Crystal; Symmetry; Functional; Result
Sc2Co3Al9; C2/c; r2SCAN; unit-cell volume (56 atoms) 820.4 Å³
Li2AgSn; F-43m, no. 216; r2SCAN; "volume of the conventional unit cell (16 atoms) 280.2 Å³; volume per atom 17.51 Å³"
Y2Co15Cu2; R-3m, no. 166; r2SCAN; unit cell volume (hexagonal axes, 57 atoms) 727.9 Å³
Ni3Sc2S2; R-3m; MACE-MPA-0 (machine-learned potential); "unit cell volume (hexagonal axes) 317.3 Å³; number of formula units Z 3"
Hf3C2; R3m, no. 160; PBEsol; "cell volume V (hexagonal axes, 15 atoms) 219.5 Å³; volume per atom 14.64 Å³"
LiScNCl; R3m, no. 160; PET-MAD-S 1.6 (machine-learned potential); "unit-cell volume (hexagonal axes) 168.7 Å³; number of atoms in the cell 12"
Cr; Im-3m, no. 229; r2SCAN; "conventional cell volume 25.98 Å³; number of atoms in the cell 2"
CrVTe4; P-6m2, no. 187; r²SCAN+rVV10; "cell volume V (6 atoms) 157.4 Å³; volume per atom 26.23 Å³"